Calculations on Mn2PtMo in F-43m with DFT-PBEsol yield a volume of the conventional unit cell (Z = 4) of 219.2 Å³.

With DFT (r2SCAN), we obtain for Hf9TaNb2O3 in P-3m1 a conventional cell volume (15 atoms) of 260.7 Å³.

Calculations on Zr4GaN2S in P-6m2 with SevenNet-0 (machine-learned potential) yield a unit-cell volume of 126.4 Å³, a number of formula units Z of 1 and a volume per atom of 15.80 Å³.

With DFT (LDA), we obtain for ordered Rb1.25K0.75S in Pm a conventional cell volume of 362.7 Å³ and a number of atoms in the cell of 12.

Calculations on orthorhombic TiCaO3 with r2SCAN+U yield a unit-cell volume (20 atoms) of 223.4 Å³.

Calculations on SnKRbSe2S in P-1 with r2SCAN+rVV10 yield a cell volume V of 393.0 Å³ and a number of atoms in the cell of 12.

With rev-vdW-DF2, we obtain for WTi2S4Se2 in Cm a cell volume (18 atoms) of 344.3 Å³.

With hybrid DFT (HSE06), we obtain for WAlZnCuN4 in I-4 a unit cell volume of 187.8 Å³ and a number of formula units Z of 2.

With DFT (r2SCAN), we obtain for VNb2Te4 in C2/m a cell volume V of 341.7 Å³ and a number of formula units Z of 2.

Calculations on NbOsO4 in P2_1/c with DFT (r2SCAN) yield a unit cell volume (24 atoms) of 267.6 Å³.

Calculations on AlGa5As6 in Cm with MACE-MPA-0+D3(BJ) (machine-learned potential) yield a volume of the conventional unit cell of 548.0 Å³ and a number of formula units Z of 2.

With DFT-PBEsol, we obtain for Ti3Mo2Si2C7 in R3m a cell volume V (hexagonal axes) of 505.9 Å³ and a number of formula units Z of 3.

With r2SCAN+SOC, we obtain for CdCa4SrSe6 in C2/m a conventional cell volume (24 atoms) of 634.2 Å³.

Calculations on K2Se2O5 in P1 with DFT (r2SCAN) yield a unit-cell volume of 185.9 Å³ and a number of formula units Z of 1.

Calculations on zinc-blende GaP in F-43m with DFT-PBE yield a unit-cell volume of 166.7 Å³, a number of formula units Z of 4 and a volume per atom of 20.84 Å³.

Calculations on ZnAgTe2 in I-42d with DFT (r2SCAN) yield a unit cell volume of 475.1 Å³ and a number of formula units Z of 4.